Within r²SCAN+U, F10 Mn1 Sr4 (space group I4/m, no. 87) is found to have a total magnetic moment of 5.00 μB/formula unit.
Within r2SCAN, KInCl4 (space group Pnna) is found to have a total magnetic moment of 0.00 μB/formula unit.
LiNO3 (space group R-3c) was studied in r2SCAN, where its total magnetic moment equals 0.00 μB/formula unit.
Within optB86b-vdW, cubic caesium tin iodide (space group Pm-3m, no. 221) is found to have a total magnetic moment of 0.00 μB/formula unit.
Al2 Co1 Ti1 (space group Fm-3m, no. 225) was studied in PW91 (remark: another spin order may be lower), where its total magnetic moment equals 1.37 μB/formula unit.
Within r2SCAN, GdVO4 (space group I41/amd) (remark: other calculations of this phase find no net moment) is found to have a total magnetic moment of 7.00 μB/formula unit.
Within HSE06, Ga1 P2 Tl1 (space group I-42d, no. 122) is found to have a total magnetic moment of 0.00 μB/formula unit.
Within PBEsol, H1 O2 Sr1 V1 (space group P4/mmm, no. 123) is found to have a total magnetic moment of 0.00 μB/formula unit.
Within r²SCAN+U, Fe17 O32 Rb13 (space group I-4, no. 82) is found to have a total magnetic moment of 5.00 μB/formula unit.
Within r²SCAN+rVV10, Co2 Rh1 Se4 (space group Imma, no. 74) is found to have a total magnetic moment of 0.00 μB/formula unit.
Within r2SCAN, Zr2O (space group P-3m1) is found to have a total magnetic moment of 0.00 μB/formula unit.
RbTlCl (space group Pmma) was studied in r²SCAN+rVV10, where its total magnetic moment equals 0.00 μB/formula unit.
Within PBEsol, Co2 Fe1 Ni1 (space group R3m, no. 160) (remark: another spin order may be lower) is found to have a total magnetic moment of 6.42 μB/formula unit.
Within r2SCAN, disodium disilicate (space group I4₁, no. 80) is found to have a total magnetic moment of 0.00 μB/formula unit.
Ba2NiO4 (space group I4/mmm) was studied in r2SCAN (remark: the magnetic order is undecided), where its total magnetic moment equals 0.74 μB/formula unit.
Within PBEsol, Er1 Pt1 (space group P6₃/mmc, no. 194) (remark: 4f moments left out) is found to have a total magnetic moment of 0.00 μB/formula unit.
As1 Bi1 Ti2 (space group P6₃/mmc, no. 194) was studied in OFR2, where its total magnetic moment equals 0.00 μB/formula unit.
Within r²SCAN+rVV10, Cs2Cd6S7 (space group P-421m) is found to have a total magnetic moment of 0.00 μB/formula unit.
Within r²SCAN+rVV10, lithium tetraiodozincate (space group I-4, no. 82) is found to have a total magnetic moment of 0.00 μB/formula unit.
Within PBE, BaRhBi3 (space group I4mm) is found to have a total magnetic moment of 0.00 μB/formula unit.
double perovskite NaLa₂TaO₆ was studied in r²SCAN+rVV10, where its total magnetic moment equals 0.00 μB/formula unit.
V7 W1 (space group R-3m, no. 166) was studied in r2SCAN (remark: the magnetic order is undecided), where its total magnetic moment equals 0.00 μB/formula unit.
Within PBE, Co4Al3B2 (space group P4/mmm) (remark: another spin order may be lower) is found to have a total magnetic moment of 1.73 μB/formula unit.
In1 O2 Tl1 (space group Ima2, no. 46) was studied in r²SCAN+rVV10, where its total magnetic moment equals 0.00 μB/formula unit.
Within r²SCAN+rVV10, K4HfTe4 (space group Pnma) is found to have a total magnetic moment of 0.00 μB/formula unit.
dicobalt arsenide (space group Amm2, no. 38) was studied in r2SCAN, where its total magnetic moment equals 0.00 μB/formula unit.
Within r²SCAN+U, FePO4·2H2O (space group P21/c) is found to have a total magnetic moment of 0.00 μB/formula unit.
ferric orthophosphate (space group Cc, no. 9) was studied in PBE, where its total magnetic moment equals 0.00 μB/formula unit.
Within r2SCAN, Li1 Rh1 S6 Zr2 (space group R-3, no. 148) is found to have a total magnetic moment of 0.00 μB/formula unit.
Within PBE0, potassium monofluorocarbonate (space group P2₁/m, no. 11) is found to have a total magnetic moment of 0.00 μB/formula unit.
Within r2SCAN, Co8 Cu1 Mn1 Y2 (space group P-6m2, no. 187) is found to have a total magnetic moment of 15.65 μB/formula unit.
Within r2SCAN, S6 Sn2 V1 (space group P-3m1, no. 164) (remark: another spin order may be lower) is found to have a total magnetic moment of 0.99 μB/formula unit.